DFT results

LaCu$_2$SnN in Cmcm by r²SCAN => optical reflectivity R at 450 nm 42 %, optical reflectivity R at 550 nm 45 %, optical reflectivity R at 633 nm 46 %, optical reflectivity R at 650 nm 45 %
rhombohedral graphite (carbon) by r2SCAN+rVV10 => optical reflectivity R at 450 nm 23 %, optical reflectivity R at 550 nm 24 %, optical reflectivity R at 633 nm 25 %, optical reflectivity R at 650 nm 25 %
YSc$_2$Zn$_2$ in P4/mbm by r²SCAN => optical reflectivity R at 450 nm 41 %, optical reflectivity R at 550 nm 48 %, optical reflectivity R at 633 nm 58 %, optical reflectivity R at 650 nm 60 %
ZnGa$_2$Bi$_2$ in P4/mbm by r²SCAN => optical reflectivity R at 450 nm 82 %, optical reflectivity R at 550 nm 85 %, optical reflectivity R at 633 nm 86 %, optical reflectivity R at 650 nm 86 %
HfTaNb$_3$ in Cmcm by r²SCAN => optical reflectivity R at 450 nm 48 %, optical reflectivity R at 550 nm 44 %, optical reflectivity R at 633 nm 59 %, optical reflectivity R at 650 nm 64 %
Y$_3$Cu$_2$Si$_4$ in C2/m by r²SCAN => optical reflectivity R at 450 nm 41 %, optical reflectivity R at 550 nm 48 %, optical reflectivity R at 633 nm 48 %, optical reflectivity R at 650 nm 48 %
MgRuCuGa in F-43m by r²SCAN => optical reflectivity R at 450 nm 42 %, optical reflectivity R at 550 nm 49 %, optical reflectivity R at 633 nm 55 %, optical reflectivity R at 650 nm 57 %
IrPt$_3$ in P4/nmm by r²SCAN => optical reflectivity R at 450 nm 73 %, optical reflectivity R at 550 nm 77 %, optical reflectivity R at 633 nm 79 %, optical reflectivity R at 650 nm 80 %
MAB phase manganese aluminum boride in Cmmm by r²SCAN => optical reflectivity R at 450 nm 43 %, optical reflectivity R at 550 nm 44 %, optical reflectivity R at 633 nm 47 %, optical reflectivity R at 650 nm 47 %
Sr$_3$Ni$_4$Sn$_4$ in I-43m by r²SCAN => optical reflectivity R at 450 nm 46 %, optical reflectivity R at 550 nm 49 %, optical reflectivity R at 633 nm 53 %, optical reflectivity R at 650 nm 53 %
BaCuSnP in P4/nmm by r2SCAN+rVV10 => optical reflectivity R at 450 nm 33 %, optical reflectivity R at 550 nm 41 %, optical reflectivity R at 633 nm 58 %, optical reflectivity R at 650 nm 59 %
Co$_5$Ni in P-62m by r²SCAN => optical reflectivity R at 450 nm 70 %, optical reflectivity R at 550 nm 70 %, optical reflectivity R at 633 nm 67 %, optical reflectivity R at 650 nm 67 %
Hf4AuGeN2 in P-6m2 by r²SCAN => optical reflectivity R at 450 nm 57 %, optical reflectivity R at 550 nm 51 %, optical reflectivity R at 633 nm 58 %, optical reflectivity R at 650 nm 60 %
CsCo$_2$S$_2$ in I4/mmm by r²SCAN => optical reflectivity R at 450 nm 16 %, optical reflectivity R at 550 nm 35 %, optical reflectivity R at 633 nm 25 %, optical reflectivity R at 650 nm 23 %
ZrPtAl$_2$ in Pnma by r²SCAN => optical reflectivity R at 450 nm 52 %, optical reflectivity R at 550 nm 54 %, optical reflectivity R at 633 nm 55 %, optical reflectivity R at 650 nm 55 %
NbPt$_2$Cu in I4/mmm by r²SCAN => optical reflectivity R at 450 nm 53 %, optical reflectivity R at 550 nm 53 %, optical reflectivity R at 633 nm 49 %, optical reflectivity R at 650 nm 49 %